{"formula": "tetragonal Ca₂PtNiN", "sg": "No. 123", "xc": "r2SCAN", "volume of the unit cell [Å³]": 86.45, "number of atoms in the cell": 5}
{"formula": "monoclinic Ca₂InAgTe₄", "sg": "No. 10", "xc": "PET-MAD-S 1.6 (machine-learned potential)", "volume of the conventional unit cell (Z = 1) [Å³]": 240.6}
{"formula": "copper metaborate CuB₂O₄", "xc": "r2SCAN", "volume of the unit cell [Å³]": 741.7, "number of formula units Z": 12, "volume per atom [Å³]": 8.830}
{"formula": "monoclinic Bi₁₄O₂₀(SO₄)", "sg": "No. 8", "xc": "HSE06", "unit cell volume (78 atoms) [Å³]": 1336}
{"formula": "orthorhombic CoSeBr", "sg": "No. 59", "xc": "rVV10", "unit cell volume (Z = 2) [Å³]": 130.0}
{"formula": "SiI2Br", "sg": "C2/m", "xc": "r2SCAN+rVV10", "unit cell volume [Å³]": 621.1, "number of formula units Z": 4}
{"formula": "Ba3V2MoO9", "sg": "P1", "xc": "PBE+U", "cell volume [Å³]": 414.6, "number of formula units Z": 2, "volume per atom [Å³]": 13.82}
{"formula": "monoclinic TiW₂TaC₄", "sg": "No. 12", "xc": "r2SCAN", "unit cell volume (16 atoms) [Å³]": 168.5}
{"formula": "cubic BAs", "sg": "F-43m", "xc": "PBEsol", "unit-cell volume (Z = 4) [Å³]": 108.8}
{"formula": "AgNbI6", "sg": "C2221", "xc": "r2SCAN+rVV10", "volume of the unit cell [Å³]": 1189, "number of atoms in the cell": 32}
{"formula": "tetragonal B₃N₂P", "sg": "No. 119", "xc": "PET-MAD-S 1.6 (machine-learned potential)", "cell volume V [Å³]": 91.03, "number of formula units Z": 2}
{"formula": "orthorhombic Zn₃HfS₅", "sg": "No. 51", "xc": "r2SCAN+rVV10", "volume of the conventional unit cell [Å³]": 1085, "number of atoms in the cell": 54}
{"formula": "trigonal YCuTe₂", "sg": "No. 156", "xc": "r2SCAN", "cell volume V (4 atoms) [Å³]": 112.8, "volume per atom [Å³]": 28.20}
{"formula": "tetragonal VAg", "sg": "No. 129", "xc": "TM", "unit cell volume [Å³]": 60.48, "number of formula units Z": 2}
{"formula": "orthorhombic InGa₂Al₂Sb₅", "sg": "No. 44", "xc": "PBEsol", "conventional cell volume (20 atoms) [Å³]": 600.7}
{"formula": "BaSrF2", "sg": "R-3m", "xc": "PBEsol", "volume of the unit cell (hexagonal axes) [Å³]": 329.5, "number of atoms in the cell": 12, "volume per atom [Å³]": 27.45}
{"formula": "HgHf2Ti", "sg": "P4/mmm", "xc": "HSE06", "volume of the conventional unit cell (4 atoms) [Å³]": 81.96}
{"formula": "tetragonal Sc₄Ag₃", "sg": "No. 139", "xc": "r2SCAN", "volume of the conventional unit cell [Å³]": 291.3, "number of formula units Z": 2}
{"formula": "orthorhombic germane", "sg": "No. 63", "xc": "LDA", "cell volume (Z = 4) [Å³]": 155.4}
{"formula": "trigonal Cs₃VMo₂(SO₄)₆", "sg": "No. 147", "xc": "r2SCAN+U", "cell volume (36 atoms) [Å³]": 567.0}
{"formula": "MnReGe2", "sg": "P21", "xc": "PBEsol", "conventional cell volume [Å³]": 110.1, "number of formula units Z": 2}
{"formula": "tetragonal Sc₃Zn₂In", "sg": "No. 123", "xc": "LDA", "volume of the conventional unit cell (Z = 1) [Å³]": 109.8}
{"formula": "cubic RbK₂Bi", "sg": "No. 225", "xc": "r2SCAN+rVV10", "volume of the unit cell [Å³]": 635.7, "number of formula units Z": 4}
{"formula": "orthorhombic Ca₅GeP₂", "sg": "No. 57", "xc": "r2SCAN", "unit cell volume (Z = 4) [Å³]": 881.0}